compound, symmetry, functional, result
lithium monoarsenide (LiAs), "P2_12_12_1, No. 19", r²SCAN, mean mass of the heavier carrier 0.72 mₑ
Sb2(AsO4)(PO4), P21/m, r²SCAN, mean mass of the heavier carrier 1.22 mₑ; ratio of the heavier carrier's mean mass to the lighter one's 1.03
calcium antimonide (Ca3Sb2), "P-3m1, No. 164", r²SCAN, mean mass of the heavier carrier 0.72 mₑ